Calculated properties

ReMnSr<sub>2</sub>O<sub>6</sub> in No. 225, under an applied pressure of 8 GPa
functional: AM05
remark: doubtful
density of states within about 0.2 eV of the Fermi level: 0.335 states/eV per atom
spin polarisation near the Fermi level: -7.73 %
largest spin moment on one atom: 2.425 μB

K4GeSe4 in P-43n, interstitial H, in the growth that favours it most
functional: r2SCAN+rVV10 with HSE06 band edges
formation energy with Fermi level in mid gap: 1.70 eV